Calculated properties

r2SCAN run on O6P2Ti (R-3, rhombohedral) finished: unit cell volume (hexagonal axes, 27 atoms) = 355.3 Å³, volume per atom = 13.16 Å³
rev-vdW-DF2 run on Cl5Re2S4 (P1, triclinic) finished: volume of the conventional unit cell (11 atoms) = 281.8 Å³
r2SCAN+rVV10 run on Li2O6SbV (R3, rhombohedral) finished: unit-cell volume (hexagonal axes) = 287.4 Å³, number of atoms in the cell = 30
r2SCAN run on Pd4Cu3As2 (P-3m1) finished: unit cell volume (Z = 1) = 126.9 Å³, volume per atom = 14.10 Å³
PBEsol run on GeHfSi3Ta (Cm, monoclinic) finished: unit cell volume = 375.5 Å³, number of formula units Z = 4
r2SCAN run on Hf5NbC5 (hafnium niobium carbide) (C2/m, monoclinic) finished: unit cell volume (Z = 2) = 292.4 Å³, volume per atom = 13.29 Å³
HSE06 run on LaOsSi3 (lanthanum osmium silicide) (I4mm, tetragonal) finished: cell volume (Z = 2) = 181.4 Å³
PBE+U run on CsK2MnF6 (I4/mmm) finished: cell volume V = 422.8 Å³, number of formula units Z = 2
r2SCAN run on intermetallic Ti4FeCu3 (P4/mmm, tetragonal) (remark: doubtful) finished: cell volume = 112.8 Å³, number of formula units Z = 1, volume per atom = 14.10 Å³
r2SCAN run on rock-salt ILi finished: unit cell volume (Z = 4) = 215.4 Å³
PBEsol run on Al2GeS (I-42d, tetragonal) finished: cell volume (16 atoms) = 348.8 Å³, volume per atom = 21.80 Å³
r2SCAN run on A15 GaNb3 (Pm-3n, cubic) finished: unit cell volume (8 atoms) = 137.4 Å³
PET-MAD-S 1.6 (machine-learned potential) run on Nb2S5 (niobium sulfide) (Pbam, orthorhombic) finished: unit-cell volume = 385.4 Å³, number of formula units Z = 2
PBEsol run on intermetallic BaLaZn2Ga2 (P-3m1, trigonal) finished: unit-cell volume (6 atoms) = 148.1 Å³
r2SCAN run on PdPt3Te4 (palladium platinum telluride) (C2/m, monoclinic) finished: unit cell volume = 349.7 Å³, number of formula units Z = 2, volume per atom = 21.85 Å³
PET-MAD-S 1.6 (machine-learned potential) run on intermetallic MgPt3 (Fmmm, orthorhombic) finished: cell volume V (Z = 4) = 245.8 Å³, volume per atom = 15.36 Å³
r2SCAN run on intermetallic LaIrCuAl5 (Imm2, orthorhombic) finished: unit cell volume = 288.5 Å³, number of formula units Z = 2
r2SCAN+rVV10 run on SrLa2Se4 (I-42d) finished: volume of the unit cell (Z = 4) = 758.2 Å³
r2SCAN run on intermetallic Sc4Zn3In (R-3m, rhombohedral) finished: cell volume V (hexagonal axes, 24 atoms) = 467.0 Å³
PBE run on NOPV2 (P2/m, monoclinic) finished: unit-cell volume (Z = 1) = 74.73 Å³
PBE0 run on BaCCaN2O3Si (Cc, monoclinic) finished: volume of the unit cell = 1724 Å³, number of formula units Z = 12, volume per atom = 15.96 Å³
MACE-MPA-0+D3(BJ) (machine-learned potential) run on In3S8Sb3Se (Cm, monoclinic) finished: unit cell volume (Z = 2) = 690.8 Å³
LDA run on PtS3Se3Sn2 (P3m1, trigonal) (remark: doubtful: it relaxed to a cell whose proportions differ from the given one's by over 8%) finished: cell volume V = 192.3 Å³, number of atoms in the cell = 9
r2SCAN+U+rVV10 run on CrVI2Br2 (C2/c) finished: cell volume V (Z = 4) = 713.0 Å³, volume per atom = 29.71 Å³